Simulation summary

At the r2SCAN with the RPA's correction level, a neutral O vacancy in monoclinic NbSbO5 (space group Cc) shows an energy of a vacancy of O with the RPA's correction of 2.88 eV.